DFT results

Task: estimate the DFT-r2SCAN result for NaH$_{6}$TeO$_{6}$F (R3, No. 146) (remark: signs depend on the cell's orientation).
Answer: second-order NLO tensor element d$_{33}$ -1.48 pm/V, second-order NLO tensor element d$_{22}$ 0.27 pm/V, second-order NLO tensor element d$_{11}$ -0.15 pm/V and second-order NLO tensor element d$_{31}$ 0.15 pm/V

Q: What does DFT-r2SCAN give for TbMn$_{2}$Si$_{2}$ (I4/mmm, No. 139)?
A: The mean vibrational wavenumber of the Tb sublattice is 107 1/cm, the mean vibrational wavenumber of the Mn sublattice is 200 1/cm and the mean vibrational wavenumber of the Si sublattice is 297 1/cm.

Q: What does r2SCAN+U give for BaVSi$_{2}$O$_{7}$ (Cmcm, No. 63)?
A: The Ba 5p orbital occupancy per atom is 5.9, the occupied Ba 5p band centre relative to the VBM is -11.61 eV, the V 3d orbital occupancy per atom is 3.0, the occupied V 3d band centre relative to the VBM is -3.23 eV, the Si 3p orbital occupancy per atom is 0.9 and the occupied Si 3p band centre relative to the VBM is -6.25 eV.

Task: estimate the DFT-r2SCAN result for yttrium zirconate (Y$_{2}$Zr$_{2}$O$_{7}$) (C2/m, No. 12).
Answer: specific heat at constant volume at 298 K 0.456 kJ/(kg K)

Task: estimate the DFT-r2SCAN result for ZnBeSe$_{2}$ (Pna2$_{1}$, No. 33).
Answer: average self-force constant of Zn 105 N/m, average self-force constant of Be 115 N/m and average self-force constant of Se 154 N/m

Q: What does r2SCAN+U give for CrVO3 (R-3) (at 600 K)?
A: The κ$_{lat}$ (a axis) is 14 W/(m K), the lattice thermal conductivity along the b axis is 14 W/(m K) and the κ$_{L}$,c is 15 W/(m K).

Task: estimate the DFT-r2SCAN result for CsTaSBr4 (C2).
Answer: average volume per atom 34.7 Å³ per atom

Q: What does r2SCAN + spin-orbit coupling give for electron carriers in ZrNiGe (Pnma, No. 62) (remark: The undoped crystal's own electrons and holes change the coefficient by 10 μV/K or more up to 10²¹ per cm³ at 300 K, up to 10²¹ at 600 K and up to 10²¹ at 900 K, and the second set's often at heavier doping and lower temperature too. Those values hang on the overlap, and on giving electrons and holes the same relaxation time. HSE06 gives these bands no gap)?
A: The absolute Seebeck coefficient S(T = 900 K) at doping level N = 1e+18 cm⁻³ is -57 μV K⁻¹, the absolute Seebeck coefficient S(T = 900 K) at doping level N = 1e+19 cm⁻³ is -57 μV K⁻¹, the absolute Seebeck coefficient S(T = 900 K) at doping level N = 1e+20 cm⁻³ is -60 μV K⁻¹ and the absolute Seebeck coefficient S(T = 900 K) at doping level N = 1e+21 cm⁻³ is -80 μV K⁻¹.

Task: estimate the DFT-r2SCAN result for gold deposited on boron phosphide (110).
Answer: specific interface energy γ$_{i}$ 1.49 J m⁻²

Task: estimate the PET-MAD-S 1.6 (machine-learned potential) result for ordered Ta$_{0.5}$Nb$_{1.5}$Ni (Amm2, No. 38) (-2.4% biaxial strain in the (100) plane).
Answer: lowest ω$_{opt}$(Γ) (< 0 if imaginary) 108.0 1/cm

Task: estimate the DFT-r2SCAN result for BaSrBiInO$_{6}$ (F$\bar{4}$3m, No. 216).
Answer: conduction-band effective mass 0.14 m_e

Task: estimate the dielectric-dependent PBE0 result for amorphous ZrO2 on 3C-SiC (remark: a learned potential made the glass; this method failed its lab check).
Answer: theoretical E$_{g}$ of the dielectric 5.448 eV